DFT results

GaCsHP3O10 (C2); r2SCAN; convex hull distance ΔE_hull: 0.0 meV per atom; energy of cohesion: 5.05 eV per atom; density: 3.30 g/cm3 [measured: GaCsHP3O10 (orthorhombic): density = 3.302 g/cm³ (calculated from X-ray cell)]
CsLi2F3 (Cmcm); r2SCAN; convex hull distance ΔE_hull: 47 meV per atom; energy of cohesion: 4.10 eV per atom; density: 3.48 g/cm3
TiLi4Te3O12 (P2); r2SCAN; convex hull distance ΔE_hull: 44 meV per atom; energy of cohesion: 4.39 eV per atom; density: 4.81 g/cm3; ΔEf with SOC: -1.788 eV per atom
BaSeHI (C2/m); r²SCAN+rVV10; convex hull distance ΔE_hull: 48 meV per atom; energy of cohesion: 3.54 eV per atom; density: 4.13 g/cm3; ΔEf with SOC: -1.358 eV per atom
C8H12N12 (P21/c); r²SCAN+rVV10; convex hull distance ΔE_hull: 395 meV per atom; energy of cohesion: 4.42 eV per atom; density: 1.51 g/cm3
Tm5Ru2O12 (C2/m); r2SCAN (remark: 4f levels left out); convex hull distance ΔE_hull: 0.0 meV per atom; density: 8.67 g/cm3; non-4f contribution to the total magnetic moment: 0.00 μB per formula unit
C14H8ClCuN5O4 (Cc); r²SCAN+rVV10; convex hull distance ΔE_hull: 501 meV per atom; energy of cohesion: 5.05 eV per atom; density: 1.92 g/cm3
cesium technetium nitride (Cs3TcN3) (C2/m); r²SCAN+rVV10; convex hull distance ΔE_hull: 0.0 meV per atom; energy of cohesion: 3.75 eV per atom; density: 5.25 g/cm3
CoSbS (cobalt antimony sulfide) (Pbca); r2SCAN; convex hull distance ΔE_hull: 50 meV per atom; energy of cohesion: 3.73 eV per atom; density: 6.99 g/cm3; ΔEf with SOC: -0.319 eV per atom [measured: density = 6.97 g/cm³ (paracostibite, calculated from X-ray cell)]
rubidium chromium chloride (Rb2CrCl5) (P4/mmm); r²SCAN+U+rVV10; convex hull distance ΔE_hull: 36 meV per atom; density: 2.85 g/cm3
AuRbPo (Pmma); r²SCAN+rVV10; convex hull distance ΔE_hull: 0.0 meV per atom; energy of cohesion: 2.97 eV per atom; density: 7.34 g/cm3; ΔEf with SOC: -0.541 eV per atom
Cs4I2O9 (P63/mmc); r2SCAN; convex hull distance ΔE_hull: 0.0 meV per atom; energy of cohesion: 3.17 eV per atom; density: 4.90 g/cm3; ΔEf with SOC: -1.104 eV per atom
Fe2OF3 (Pmn21); r²SCAN+U; convex hull distance ΔE_hull: 32 meV per atom; density: 4.39 g/cm3
RbGe3P3 (Pmc21); r²SCAN+rVV10; convex hull distance ΔE_hull: 16 meV per atom; energy of cohesion: 3.62 eV per atom; density: 3.57 g/cm3
SrNi2S4 (P21/m); r2SCAN; convex hull distance ΔE_hull: 86 meV per atom; energy of cohesion: 4.23 eV per atom; density: 4.12 g/cm3
BiCmO2Cl2 (P4mm); r2SCAN; convex hull distance ΔE_hull: 0.0 meV per atom; energy of cohesion: 4.73 eV per atom; density: 8.41 g/cm3; total magnetization: 0.00 μB per formula unit; ΔEf with SOC: -2.252 eV per atom
neptunium hafnium selenide (NpHf2Se6) (C2/m); r²SCAN+rVV10; convex hull distance ΔE_hull: 63 meV per atom; energy of cohesion: 5.35 eV per atom; density: 7.19 g/cm3; ΔEf with SOC: -1.512 eV per atom
C20H20N2O8 (P-1); r²SCAN+rVV10; convex hull distance ΔE_hull: 203 meV per atom; energy of cohesion: 5.02 eV per atom; density: 1.52 g/cm3
C7H15NO4 (P21); r²SCAN+rVV10; convex hull distance ΔE_hull: 137 meV per atom; energy of cohesion: 4.34 eV per atom; density: 1.48 g/cm3
KGe2N3 (Cmc21); r2SCAN; convex hull distance ΔE_hull: 0.0 meV per atom; energy of cohesion: 4.09 eV per atom; density: 4.80 g/cm3
Ga3AsTe3 (Pmn21); r²SCAN+rVV10; convex hull distance ΔE_hull: 17 meV per atom; energy of cohesion: 3.19 eV per atom; density: 5.56 g/cm3; ΔEf with SOC: -0.377 eV per atom
ordered Ge0.5Si0.5F3 (Fmmm); r²SCAN+rVV10; convex hull distance ΔE_hull: 121 meV per atom; energy of cohesion: 4.61 eV per atom; density: 2.87 g/cm3
zinc scandium indium selenide (ZnScInSe3) (P21/m); r²SCAN+rVV10; convex hull distance ΔE_hull: 85 meV per atom; energy of cohesion: 3.90 eV per atom; density: 5.10 g/cm3
Rb5NaO2Se (P4/mmm); r²SCAN+rVV10; convex hull distance ΔE_hull: 59 meV per atom; energy of cohesion: 2.69 eV per atom; density: 3.13 g/cm3